Simulation summary

MgI2O6 (P2_1) by r²SCAN -> vibrational entropy (50 K) 18.9 J/(mol K), vibrational entropy (100 K) 59.4 J/(mol K), vibrational entropy (200 K) 136.8 J/(mol K), vibrational entropy (298 K) 198.9 J/(mol K), vibrational entropy (600 K) 332.1 J/(mol K), vibrational entropy (1000 K) 441.0 J/(mol K)
FeNb3Zr2 (R-3m) by PBEsol+DMFT -> electronic heat capacity coefficient γ 13.428 mJ/(mol K²)
HoB6 (Pm-3m), element: Ho by a learned potential, harmonic, at constant volume, without any electrons' part, on a structure that the potential relaxed and DFT didn't -> harmonic heat capacity at 298 K by a learned potential 94.5 J/(mol K)
HfScLi2N3 (P2_1/m) by r2SCAN, harmonic, at constant volume -> harmonic heat capacity at 298 K by r2SCAN 124.6 J/(mol K)
InAu4Mg (Cmmm) by r²SCAN -> energy above hull 36 meV/atom, cohesive energy 3.30 eV/atom, states at Fermi level 0.29 per eV per atom, unenhanced Sommerfeld coefficient 4.08 mJ/(mol K²), density 14.03 g/cm³, formation energy with spin-orbit coupling -0.330 eV/atom
hexagonal InGaO3 (P63/mmc) by PBEsol -> entropy at 298.15 K 96.80 J/(mol K)
Pd2NiCa2 (Immm) by r²SCAN -> energy above hull 40 meV/atom, cohesive energy 3.90 eV/atom, states at Fermi level 0.37 per eV per atom, unenhanced Sommerfeld coefficient 4.40 mJ/(mol K²), density 5.83 g/cm³
TaPdBaKO6 (F-43m) by r2SCAN+rVV10, harmonic, at constant volume -> harmonic heat capacity at 298 K by r2SCAN 199 J/(mol K)
SnPt2LaP (P4/nmm) by r²SCAN -> energy above hull 109 meV/atom, cohesive energy 5.45 eV/atom, states at Fermi level 0.51 per eV per atom, unenhanced Sommerfeld coefficient 6.00 mJ/(mol K²), density 11.02 g/cm³, formation energy with spin-orbit coupling -1.046 eV/atom
stannite-type ZnCu2SiS4 by r²SCAN -> isochoric heat capacity (50 K) 45.6 J/(mol K), isochoric heat capacity (100 K) 96.0 J/(mol K), isochoric heat capacity (200 K) 152.8 J/(mol K), isochoric heat capacity (298 K) 174.4 J/(mol K), isochoric heat capacity (600 K) 192.8 J/(mol K), isochoric heat capacity (1000 K) 196.8 J/(mol K)
Al3Ni2Pt (P4/mmm) by PBEsol+DMFT -> electronic heat capacity coefficient γ 5.640 mJ/(mol K²)
Mg2BaAs2 (I4/mmm) by PET-OMAD-S (machine-learned potential) -> lowest optical phonon at the zone centre (negative if imaginary) 59.06 cm⁻¹, mean linear thermal expansion coefficient at 300 K 13.58 10⁻⁶/K, thermal expansion coefficient across the c axis at 300 K 11.73 10⁻⁶/K, thermal expansion coefficient along the c axis at 300 K 17.29 10⁻⁶/K, mean Grüneisen parameter at 300 K 1.081, heat capacity at constant pressure at 300 K 118.65 J/(mol K)
CuPd4Mo (Pmmm) by r²SCAN -> energy above hull 22 meV/atom, cohesive energy 4.39 eV/atom, states at Fermi level 0.57 per eV per atom, unenhanced Sommerfeld coefficient 8.10 mJ/(mol K²), density 11.24 g/cm³
CrGeAsO (Pmc2_1) by r²SCAN -> energy above hull 536 meV/atom, cohesive energy 3.84 eV/atom, states at Fermi level 0.34 per eV per atom, unenhanced Sommerfeld coefficient 3.16 mJ/(mol K²), density 5.38 g/cm³
Hf2ZrRh3 (P-3m1) by r²SCAN -> energy above hull 79 meV/atom, cohesive energy 6.64 eV/atom, states at Fermi level 0.76 per eV per atom, unenhanced Sommerfeld coefficient 10.74 mJ/(mol K²), density 11.99 g/cm³, formation energy with spin-orbit coupling -0.860 eV/atom
AlGa2Au4Sr (R-3m) by r²SCAN -> energy above hull 86 meV/atom, cohesive energy 3.54 eV/atom, states at Fermi level 0.28 per eV per atom, unenhanced Sommerfeld coefficient 5.28 mJ/(mol K²), density 10.72 g/cm³, formation energy with spin-orbit coupling -0.460 eV/atom
MoBr6 (R-3), 4 GPa by PBEsol+DMFT -> electronic heat capacity coefficient γ 0.525 mJ/(mol K²)
Sr3Au4In (Immm) by r²SCAN -> energy above hull 95 meV/atom, cohesive energy 3.37 eV/atom, states at Fermi level 0.47 per eV per atom, unenhanced Sommerfeld coefficient 8.80 mJ/(mol K²), density 8.19 g/cm³, formation energy with spin-orbit coupling -0.680 eV/atom
SnAgRh2 (Fm-3m) by r²SCAN -> energy above hull 28 meV/atom, cohesive energy 4.51 eV/atom, states at Fermi level 0.40 per eV per atom, unenhanced Sommerfeld coefficient 3.80 mJ/(mol K²), density 11.32 g/cm³, formation energy with spin-orbit coupling -0.250 eV/atom
RuZrLa2As2O2 (P-4m2) by PBEsol+DMFT -> electronic heat capacity coefficient γ 7.512 mJ/(mol K²)
CoGeB2O6 (R-3) by r2SCAN+U -> isochoric heat capacity (50 K) 9 J/(mol K), isochoric heat capacity (100 K) 43 J/(mol K), isochoric heat capacity (200 K) 108 J/(mol K), isochoric heat capacity (298 K) 149 J/(mol K), isochoric heat capacity (600 K) 209 J/(mol K), isochoric heat capacity (1000 K) 232 J/(mol K)
Cd2HgTe2Se (Cmc2_1) by r2SCAN+rVV10 -> vibrational entropy (50 K) 72.0 J/(mol K), vibrational entropy (100 K) 142.8 J/(mol K), vibrational entropy (200 K) 235.2 J/(mol K), vibrational entropy (298 K) 292.8 J/(mol K), vibrational entropy (600 K) 396.0 J/(mol K), vibrational entropy (1000 K) 472.2 J/(mol K)
WTiO5 (P4/n) by a learned potential, harmonic, on a structure that the potential relaxed and DFT didn't -> ratio of the lowest phonon gap's upper edge to its lower (1 if there is no gap) by a learned potential 1.17, zero-point energy by a learned potential 73.2 meV per atom, vibrational entropy at 298 K by a learned potential 137.2 J/(mol K)
V4Cu3CaO12 (R-3) by r2SCAN+U -> energy above hull 14 meV/atom, states at Fermi level 0.06 per eV per atom, unenhanced Sommerfeld coefficient 2.6 mJ/(mol K²), density 5.37 g/cm³